DFT results

- Ba6AuGa2N (space group P21/c): r2SCAN mean Bader basin volume (Ba) 33.9 Å³, mean Bader basin volume (Au) 41.5 Å³, mean Bader basin volume (Ga) 57.8 Å³, mean Bader basin volume (N) 20.6 Å³
- RhPt2Sn (space group P4/mmm), +1.2% uniaxial strain along [110]: r2SCAN density of states within about 0.2 eV of the Fermi level 0.626 states/eV per atom, mean Fermi velocity 3.018 10⁵ m/s, energy relative to the unstrained cell 1.919 meV/atom, uniaxial stress, positive in tension 2.992 GPa
- CuCaRbF6 (space group Imma): r2SCAN hole mass (along c) 3.8 m_e, hole mass (along a) 6.0 m_e
- ZnSe, Li-on-Zn substitution neighboring a H interstitial defect: HSE06 binding energy (positive if they attract) (Fermi level at the valence band's top) 0.77 eV, binding energy (positive if they attract) (Fermi level at mid-gap) 0.77 eV, binding energy (positive if they attract) (Fermi level at the conduction band's bottom) -0.35 eV, binding energy (positive if they attract) (between neutral defects) 3.00 eV
- Nb7Ta2Ti3 (space group Immm): r2SCAN plasma frequency 5.66 eV, rms Fermi velocity 3.87 ×10⁵ m/s, resistivity times mean free path 6.41 ×10⁻¹⁶ Ω m², lowest plasma frequency 4.64 eV, highest plasma frequency 6.96 eV, resistivity times mean free path along best axis 4.12 ×10⁻¹⁶ Ω m²
- 4H-SiC, Al-on-Si substitution neighboring a Be-on-Si substitution: HSE06 binding energy (positive if they attract) (Fermi level at the valence band's top) 0.21 eV, binding energy (positive if they attract) (Fermi level at mid-gap) -0.83 eV, binding energy (positive if they attract) (Fermi level at the conduction band's bottom) -0.95 eV, binding energy (positive if they attract) (between neutral defects) 0.21 eV
- IrKS2 (space group R3m), +3% [0001] uniaxial strain: r2SCAN lowest optical phonon at the zone centre (negative if imaginary) 97.36 cm⁻¹
- MnAg2F6 (space group P-3): r2SCAN+U hole mass (in the ab plane) 12 m_e, hole mass (along c) 12 m_e